Simulation summary

1. triclinic Zr2CoNi (space group P-1, No. 2): r2SCAN meta-GGA elastic constant (C24) 5.6 GPa, elastic constant (C25) 2.3 GPa, elastic constant (C26) 0.6 GPa, elastic constant (C34) -10.5 GPa, elastic constant (C35) -0.4 GPa, elastic constant (C36) 0.6 GPa
2. tetragonal NdCuCoP2 (space group I-4m2, No. 119): PET-OMat-S (machine-learned potential) volume 15.3 Å³ per atom
3. Mg2In (space group P-62m): r2SCAN meta-GGA resistivity at 300 K (a) 16 μΩ cm, resistivity at 300 K (c) 9.8 μΩ cm
4. monoclinic Ca2Ir2Zn3In (space group Cm, No. 8): r2SCAN meta-GGA resistivity times mean free path along worst axis 37.2 ×10⁻¹⁶ Ω m²
5. VAsO4 (space group P21/c), at 300 K: r2SCAN meta-GGA lattice thermal conductivity (a) 1.9 W/(m K), lattice thermal conductivity (b) 1.7 W/(m K), lattice thermal conductivity (c) 1.1 W/(m K)
6. orthorhombic FrLaZnSe3 (space group Cmcm, No. 63): r²SCAN+rVV10 mean Bader charge (Fr) 0.82 e, mean Bader charge (La) 1.85 e, mean Bader charge (Zn) 0.72 e, mean Bader charge (Se) -1.13 e
7. orthorhombic Sr2NiPtAl4 (space group Amm2, No. 38): r2SCAN meta-GGA volume 21.6 Å³ per atom
8. orthorhombic In5P3Te3 (space group Pmm2, No. 25), (132) facet: r²SCAN+rVV10 surface energy 0.63 J/m²
9. triclinic CuFeCr2O7 (space group P1, No. 1): r²SCAN+U electron mass (at 15° from [1−11]) 2.0 m_e, electron mass (at 18° from [10−1]) 3.7 m_e, electron mass (at 20° from the normal to the ac plane) 5.5 m_e
10. monoclinic Y2Zr4In3N3 (space group C2/c, No. 15): r2SCAN meta-GGA mean Bader basin volume (Y) 15.7 Å³, mean Bader basin volume (Zr) 15.2 Å³, mean Bader basin volume (In) 29.8 Å³, mean Bader basin volume (N) 13.7 Å³
11. cubic Sc6Pd7Al16 (space group Fm-3m, No. 225), (110) facet, outermost layer half a layer of Al, subsurface 2 Sc: r2SCAN meta-GGA work function 3.95 eV
12. tetragonal C12H36Cl2MoP4 (space group I-42m, No. 121): r²SCAN+rVV10 calculated least direct gap 1.68 eV
13. hexagonal BaRh3Ge2 (space group P6/mmm, No. 191): r2SCAN meta-GGA percent change of axes for 1 percent of volume (a) 0.42, percent change of axes for 1 percent of volume (c) 0.17
14. rhombohedral Zn3Al2Te6 (space group R3, No. 146): r2SCAN meta-GGA lowest optical phonon at the zone centre (negative if imaginary) 45.09 cm⁻¹, mean electronic relative permittivity 7.285, long-wavelength refractive index (mean over directions) 2.699, birefringence (extraordinary less ordinary index) 0.040
15. C9H9CuNO2S (space group P-1): r²SCAN+rVV10 net moment 0.00 μB per atom
16. P63/mmc Ti2InN(0001) on F-43m AgI(111)B: r²SCAN+rVV10 shortest distance across 2.76 Å, interface dipole 0.32 eV
17. Sr2Pd3PtGe4 (space group P-4m2): r2SCAN meta-GGA (remark: metallic, and in good metals electrons carry most of the heat) bulk over shear modulus 2.98, longitudinal sound speed 4.09 km/s, transverse sound speed 1.97 km/s, mean sound speed 2.22 km/s, Debye temperature 244 K, minimum lattice thermal conductivity 0.61 W/(m K)
18. monoclinic FrPbSb (space group C2/m, No. 12): r²SCAN+rVV10 absorption of a small sphere in water (400 to 700 nm) 8.0 μm²/μm³, absorption of a small sphere in water (700 to 1350 nm) 2.9 μm²/μm³
19. triclinic C15H19NO2S (space group P-1, No. 2): r²SCAN+rVV10 hole mass (at 3° from a) 7.7 m_e, hole mass (at 12° from the normal to the ac plane) 33 m_e
20. tetragonal TaNbCo4Al2 (space group P4/mmm, No. 123): OFR2 calculated band gap 0.00 eV
21. hexagonal CoAl6Ge2 (space group P-62m, No. 189): r2SCAN meta-GGA (remark: metallic, and in good metals electrons carry most of the heat) electronic thermal conductivity by Wiedemann Franz at 300 K 51 W/(m K), bulk over shear modulus 1.70, longitudinal sound speed 6.27 km/s, transverse sound speed 3.60 km/s, mean sound speed 4.00 km/s, Debye temperature 475 K, minimum lattice thermal conductivity 1.2 W/(m K)
22. hexagonal La3ZnAlS7 (space group P63, No. 173): r2SCAN meta-GGA electron Frohlich coupling 2.37, electron polaron binding 80 meV, electron polaron mass 2.0 m_e, hole Frohlich coupling 2.25, hole polaron binding 76 meV, hole polaron mass 1.8 m_e
23. tetragonal Fe2RhPt4Cu (space group P4mm, No. 99): r²SCAN+SOC magnetic anisotropy constant 6.52 MJ/m³, magnetic anisotropy energy 2.3 meV per magnetic atom, magnetic anisotropy field 18 T, magnetic hardness parameter 3.08, bound on the energy product 172 kJ/m³, spin magnetisation 0.93 T
24. rhombohedral TaW3 (space group R-3m, No. 166): r2SCAN meta-GGA field gradient Vzz (Ta) 7.04 ×10²¹ V/m², field gradient's asymmetry (Ta) 0.00, quadrupole coupling size (Ta) 540 MHz, highest NQR line (Ta) 116 MHz, field gradient Vzz (W) 5.57 ×10²¹ V/m², field gradient's asymmetry (W) 0.88